Simulation summary

| formula | symmetry | case | theory | COOH adsorption energy (RPBE) [eV] | HCOO adsorption energy (RPBE) [eV] | ΔE_COOH* − ΔE_HCOO* calculated with RPBE [eV] |
|---|---|---|---|---|---|---|
| Ni4Ti3Zn | R-3m | - | RPBE | -0.79 | -1.65 | 0.864 |
| Fe2Si(11-20) slab | P-3m1 | slab: large | RPBE | -0.54 | -1.21 | 0.67 |